DFT results

Free carriers (electrons) in InBiSe$_{3}$ (R3m, No. 160) was studied in HSE06 + spin-orbit coupling, where its peak thermoelectric power factor per relaxation time at room temperature for a thermopower magnitude of 100 μV/K or more equals 1.9 ×10¹⁰ W/(m K² s) and its peak thermoelectric power factor per relaxation time at 600 K for a thermopower magnitude of 100 μV/K or more equals 7.6 ×10¹⁰ W/(m K² s).
Within r2SCAN shifted to the HSE06 gap + spin-orbit coupling, PbNaBr$_{2}$Cl (Cmcm, No. 63) is found to have a refractive index along the a axis at 589 nm of 2.21, a b-axis refractive index at 589 nm of 2.12 and a refractive index n in the crystallographic c direction at λ = 589 nm of 2.28.
Within GGA-PBEsol, B$_{3}$N$_{2}$P (I$\bar{4}$m2, No. 119) (under an applied pressure of 12 GPa) is found to have a frequency of the lowest Γ-point optical mode (negative values denote imaginary frequencies) of 349.1 cm⁻¹.
Zn$_{5}$Pt$_{4}$Pd (P4/mmm, No. 123) was studied in r²SCAN, where its unscreened intraband plasma energy equals 7.21 eV, its smallest eigenvalue of the unscreened plasma frequency tensor equals 6.64 eV, its energy of the lowest plasmon mode equals 16.16 eV, its plasmonic quality factor −ε$_{1}$/ε$_{2}$ at 633 nm equals 0.39, its solar absorptance at zero transmittance equals 34 % and its luminous transmittance T$_{lum}$ for a 10 nm thin film equals 32 %.
Ag$_{5}$Sc$_{6}$ (Immm, No. 71) was studied in r²SCAN, where its ħω_p equals 2.96 eV, its Fermi velocity v$_{F}$ (rms) equals 3.09 ×10⁵ m/s, its ρ$_{0}$ × λ equals 18.8 ×10⁻¹⁶ Ω m², its minimum plasma energy ħω_p equals 2.07 eV, its largest principal value of ω$_{p}$ equals 3.90 eV and its ρλ product along the best axis equals 11.4 ×10⁻¹⁶ Ω m².
BaSrNi4Sn2 (P-6m2) was studied in r²SCAN, where its elastic constant C$_{11}$ equals 157 GPa, its elastic constant C$_{12}$ equals 73.6 GPa, its elastic constant C$_{13}$ equals 21.7 GPa, its elastic constant C$_{33}$ equals 94.9 GPa and its elastic constant C$_{44}$ equals 14.0 GPa.
Within r2SCAN + spin-orbit coupling, free carriers (electrons) in Ti$_{2}$CeO$_{6}$ (C2/c, No. 15) (remark: The undoped crystal's own electrons and holes change the coefficient by 10 μV/K or more up to 10¹⁹ per cm³ at 900 K, and the second set's often at heavier doping and lower temperature too. Those values hang on the gap, and on giving electrons and holes the same relaxation time. r2SCAN usually makes a gap too narrow. HSE06 gives these bands a gap of 3.08 eV; The electrons are so heavy that they may hop rather than move in bands, which the calculation assumes) is found to have a maximum PF/τ at room temperature of 0.87 ×10¹⁰ W/(m K² s), a maximum PF/τ at 600 K of 0.72 ×10¹⁰ W/(m K² s) and a maximum PF/τ at 900 K of 0.66 ×10¹⁰ W/(m K² s).
Bi-site Tb in VZn$_{2}$BiO$_{6}$ (P$\bar{1}$, No. 2) was studied in r2SCAN with HSE06 band edges, where its N$_{unpaired}$ (excluding 4f, q = +1) equals 1 and its N$_{unpaired}$ (excluding 4f, q = 0) equals 0.00.
Within r2SCAN+rVV10, Sb$_{2}$SiS$_{6}$ (P$\bar{1}$, No. 2) is found to have a formation energy of -0.4 eV atom⁻¹.
Within GGA-PBEsol, Ru$_{3}$Zr$_{2}$Hf (P4/mmm, No. 123) ([001] axis strained uniaxially by -3%) is found to have a frequency of the lowest Γ-point optical mode (negative values denote imaginary frequencies) of 79.31 cm⁻¹.
Within r2SCAN + spin-orbit coupling, Ag2HgGeSeS3 (Cm) (remark: The undoped crystal's own electrons and holes change the coefficient by 10 μV/K or more up to 10¹⁹ per cm³ at 600 K and up to 10²⁰ at 900 K, and the second set's often at heavier doping and lower temperature too. Those values, of which some even have their sign reversed, hang on the gap, and on giving electrons and holes the same relaxation time. r2SCAN usually makes a gap too narrow. HSE06 gives these bands a gap of 1.04 eV) is found to have an intrinsic electron or hole concentration at room temperature of 2.5e+15 cm^-3, an intrinsic electron or hole concentration at 600 K of 5.1e+17 cm^-3 and an intrinsic electron or hole concentration at 900 K of 3.9e+18 cm^-3.
Cu2InAlSe4 (I-4) was studied in r²SCAN, where its energy above the convex hull equals 4 meV atom⁻¹, its cohesive energy equals 3.64 eV atom⁻¹ and its calculated density equals 5.27 g/cc.
Measurements on La2O3 (C-form, Ia-3) find an optical gap of 5.6 eV (film, onset of strong absorption, UV absorption edge). Within GGA-PBEsol, hexagonal La$_{2}$O$_{3}$ (shear strain of +1.8% between the [1$\bar{1}$00] and [0001] directions) is found to have a computed smallest direct gap of 3.867 eV.
Sr6GaN2 (C2/m) was studied in r2SCAN+rVV10, where its shear elastic modulus equals 17.4 GPa, its E equals 43.9 GPa, its Poisson ratio (ν) equals 0.26, its calculated density equals 3.59 g/cc, its bulk modulus under hydrostatic loading equals 30.5 GPa and its A^U equals 1.5.
Sr10MgRu4O20 (I4/m) was studied in r²SCAN, where its root-mean-square displacement of oxygen along the c axis at 298 K equals 0.087 Å and its root-mean-square displacement of oxygen perpendicular to the c axis at 298 K equals 0.092 Å.
Ga$_{2}$RhCr (Fm$\bar{3}$m, No. 225) was studied in r²SCAN, where its average Bader volume of Cr equals 11.4 Å3, its average Bader volume of Rh equals 18.1 Å3 and its average Bader volume of Ga equals 13.1 Å3.
W$_{2}$Bi$_{2}$O$_{9}$ (Pbcn, No. 60) (temp. 600 K) was studied in r²SCAN, where its κ$_{ph}$ ∥ a equals 1.1 W m⁻¹ K⁻¹, its lattice thermal conductivity along the b axis equals 1.6 W m⁻¹ K⁻¹ and its lattice thermal conductivity along the c axis equals 1.8 W m⁻¹ K⁻¹.
Within HSE, Zn$_{2}$AuHf (F$\bar{4}$3m, No. 216) (constrained to the HfPdZn$_{2}$ lattice) is found to have a computed bandgap energy of 0.0 eV.
Within r²SCAN, a (210)-oriented surface of RhRaP (P2$_{1}$3, No. 198) is found to have a surface energy γ of 0.8 J m-2.
Within r²SCAN, a (100)-oriented surface of SrB$_{4}$S$_{7}$ (Pmn2$_{1}$, No. 31) (terminated by SrS over BS$_{2}$, from the bulk band edges) is found to have a VBM depth below vacuum of 4.9 eV.
Within r2SCAN+rVV10, TaKCs$_{2}$Po$_{4}$ (I$\bar{4}$2m, No. 121) is found to have a computed bandgap energy of 1.4 eV.
Within r²SCAN, Al$_{2}$MgSiN$_{4}$ (I$\bar{4}$2m, No. 121) (temp. 300 K) is found to have a median free path of the heat carriers of 170 nm, a thermal-conductivity-weighted median phonon group velocity of 6.4 km/s and a τ$_{median}$ of heat-conducting phonons of 25 ps.
Within r²SCAN, Ti$_{3}$RhSe$_{6}$ (R$\bar{3}$, No. 148) is found to have an unscreened intraband plasma energy of 2.46 eV, a smallest eigenvalue of the unscreened plasma frequency tensor of 2.36 eV, an energy of the lowest plasmon mode of 20.40 eV, a solar absorptance at zero transmittance of 54 %, a luminous transmittance T$_{lum}$ for a 10 nm thin film of 39 % and a hyperbolic bandwidth of 0.00 eV.
Within r2SCAN with HSE06 band edges, a H interstitial in yavapaiite-type BaGeP$_{2}$O$_{8}$ (at the allowed chemical potentials that minimize its formation energy) is found to have a defect formation energy at the valence band maximum (q = +1) of -2.00 eV, a defect formation energy at the valence band maximum (q = 0) of 3.03 eV and a defect formation energy at the valence band maximum (q = -1) of 7.15 eV.